Calculated properties

Crystal  Symmetry  Theory  Result
Ca₂Ga₂GeO₇  P2₁  r2SCAN  shortest Ge–O distance 1.72 Å; shortest Ga–O distance 1.78 Å; shortest Ca–O distance 2.40 Å
FrRa₂Co₂F₉  R3m  HSE06  calculated E_g (direct) 5.21 eV; calculated E_g^SOC 5.15 eV